First-principles data

r2SCAN+rVV10 and r2SCAN predicts that CdBeTe2 (I-42d) (remark: signs depend on the cell's orientation) has a piezoelectric stress coefficient e$_{14}$ of 0.05 C m⁻² and a piezoelectric stress coefficient e$_{36}$ of -0.02 C m⁻².

DFT (r2SCAN) predicts that low kalsilite (AlKO$_{4}$Si) (remark: signs depend on the cell's orientation) has a piezoelectric stress coefficient e$_{14}$ of 0.16 C m⁻², a piezoelectric stress coefficient e$_{15}$ of -0.06 C m⁻², a piezoelectric stress coefficient e$_{31}$ of 0.00 C m⁻² and a piezoelectric stress coefficient e$_{33}$ of -0.40 C m⁻².

DFT (r2SCAN) predicts that GeO2 (I-4m2) (remark: signs depend on the cell's orientation) has a piezoelectric stress coefficient e$_{15}$ of -0.22 C m⁻² and a piezoelectric stress coefficient e$_{31}$ of -0.06 C m⁻².

PBEsol+U gives triclinic CrMnO$_{12}$V$_{4}$ (P1, triclinic) (remark: signs depend on the cell's orientation) a piezoelectric stress coefficient e$_{11}$ of 0.06 C m⁻², a piezoelectric stress coefficient e$_{12}$ of 0.08 C m⁻², a piezoelectric stress coefficient e$_{13}$ of -0.16 C m⁻², a piezoelectric stress coefficient e$_{14}$ of -0.01 C m⁻², a piezoelectric stress coefficient e$_{15}$ of 0.16 C m⁻² and a piezoelectric stress coefficient e$_{16}$ of -0.35 C m⁻².

r2SCAN+U and HSE06 predicts that orthorhombic CoCu$_{2}$O$_{7}$Sr$_{2}$Y (Ima2, orthorhombic) (remark: signs depend on the cell's orientation) has a piezoelectric stress coefficient e$_{15}$ of 0.20 C m⁻², a piezoelectric stress coefficient e$_{24}$ of 0.08 C m⁻², a piezoelectric stress coefficient e$_{31}$ of 0.28 C m⁻², a piezoelectric stress coefficient e$_{32}$ of -0.03 C m⁻² and a piezoelectric stress coefficient e$_{33}$ of -0.46 C m⁻².

DFT (r2SCAN) gives C5A3 (Al$_{6}$Ca$_{5}$O$_{14}$) (remark: signs depend on the cell's orientation) a piezoelectric stress coefficient e$_{15}$ of -0.17 C m⁻², a piezoelectric stress coefficient e$_{24}$ of -0.04 C m⁻², a piezoelectric stress coefficient e$_{31}$ of 0.06 C m⁻², a piezoelectric stress coefficient e$_{32}$ of -0.11 C m⁻² and a piezoelectric stress coefficient e$_{33}$ of -0.04 C m⁻².

DFT (r2SCAN) predicts that orthorhombic CdLi$_{2}$S$_{4}$Sn (Pmn2$_{1}$, orthorhombic) (remark: signs depend on the cell's orientation) has a piezoelectric stress coefficient e$_{15}$ of 0.18 C m⁻², a piezoelectric stress coefficient e$_{24}$ of 0.14 C m⁻², a piezoelectric stress coefficient e$_{31}$ of 0.16 C m⁻², a piezoelectric stress coefficient e$_{32}$ of 0.22 C m⁻² and a piezoelectric stress coefficient e$_{33}$ of -0.35 C m⁻².

DFT (r2SCAN) predicts that rhombohedral Lu$_{4}$O$_{9}$Sr$_{3}$ (R3, rhombohedral) (remark: signs depend on the cell's orientation) has a piezoelectric stress coefficient e$_{11}$ of -0.20 C m⁻², a piezoelectric stress coefficient e$_{14}$ of 0.03 C m⁻², a piezoelectric stress coefficient e$_{15}$ of 0.03 C m⁻², a piezoelectric stress coefficient e$_{22}$ of 0.03 C m⁻², a piezoelectric stress coefficient e$_{31}$ of -0.02 C m⁻² and a piezoelectric stress coefficient e$_{33}$ of -0.78 C m⁻².